Simulation summary

Calculations on W5Rh6Pt (space group Immm) with DFT-r2SCAN yield a colour CIELAB (L*) of 84, a colour CIELAB (a*) of -1, a colour CIELAB (b*) of 3 and a colour CIELAB (C*) of 3.

With DFT-r2SCAN, we obtain for Cu5AuZn2 (space group Pbam) a colour CIELAB (L*) of 87, a colour CIELAB (a*) of 3, a colour CIELAB (b*) of 18 and a colour CIELAB (C*) of 19.

With DFT-r2SCAN, we obtain for MgVNi6 (space group P4/mmm) a colour CIELAB (L*) of 87, a colour CIELAB (a*) of -1, a colour CIELAB (b*) of 2 and a colour CIELAB (C*) of 2.

With DFT-r2SCAN, we obtain for LaPtAl6 (space group P4/mmm) a colour CIELAB (L*) of 79, a colour CIELAB (a*) of 0.00, a colour CIELAB (b*) of 1 and a colour CIELAB (C*) of 1.

Calculations on TiFe3 (space group Fm-3m) with DFT-r2SCAN yield a colour CIELAB (L*) of 78, a colour CIELAB (a*) of -2, a colour CIELAB (b*) of -2 and a colour CIELAB (C*) of 2.

With r²SCAN+rVV10, we obtain for La6RuIr2Br3 (space group C2/m) a colour CIELAB (L*) of 64, a colour CIELAB (a*) of 4, a colour CIELAB (b*) of -4 and a colour CIELAB (C*) of 6.

With DFT-r2SCAN, we obtain for Ni3Pt (space group Imm2) a colour CIELAB (L*) of 86, a colour CIELAB (a*) of 0.00, a colour CIELAB (b*) of 3 and a colour CIELAB (C*) of 3.

Calculations on Mg2Ni3Sn (space group P63/mmc) with DFT-r2SCAN yield a colour CIELAB (L*) of 77, a colour CIELAB (a*) of 4, a colour CIELAB (b*) of 2 and a colour CIELAB (C*) of 4.

With DFT-r2SCAN, we obtain for CaPd4Bi (space group F-43m) a colour CIELAB (L*) of 81, a colour CIELAB (a*) of 5, a colour CIELAB (b*) of 8 and a colour CIELAB (C*) of 9.

Calculations on Ti3Ir2Si3 (space group Cmcm) with DFT-r2SCAN yield a colour CIELAB (L*) of 77, a colour CIELAB (a*) of 0.00, a colour CIELAB (b*) of 3 and a colour CIELAB (C*) of 3.

Calculations on La3Ag3In8 (space group Immm) with DFT-r2SCAN yield a colour CIELAB (L*) of 81, a colour CIELAB (a*) of 1, a colour CIELAB (b*) of 1 and a colour CIELAB (C*) of 1.

Calculations on PrMn7O12 (space group C2/m) with r²SCAN+U yield a colour CIELAB (L*) of 40, a colour CIELAB (a*) of -1, a colour CIELAB (b*) of -4 and a colour CIELAB (C*) of 4.